Compound; Symmetry; Method; Other spins edge below the valence band top [eV]; Other spins edge above the conduction band bottom [eV]
CsRb₂CrO₄; I-42m; r2SCAN+U; 2.36; 0.85
Na₂IrH₂F₈; C2/m; DFT (r2SCAN); 0.26; 2.30
Fe₂(O₂)F₅; Imma; r2SCAN+U; 1.11; 0.18
TiNb₃(PO₄)₆; P1; r2SCAN+U; 3.05; 0.03
MnSeO4·5H2O; P-1; r2SCAN+U+rVV10; 2.07; 0.06
AgCrF₆; P-1; r2SCAN+U; 0.40; 1.80
V₃O₅F₃; Cc; r2SCAN+U; 1.72; 0.66
SrEuMgWO₆; F-43m; DFT (r2SCAN); 3.04; 0.01
Ni₂Fe₃V(PO₄)₆; R3; r2SCAN+U; 0.00; 0.01
MgPt₃(SO₄)₆; R3; DFT (r2SCAN); 0.69; 0.01
RbK₂VF₆; P2₁/c; r2SCAN+U; 3.46; 1.24
K₂NaCeCl₆; P2₁/c; r2SCAN+U; 2.29; 0.84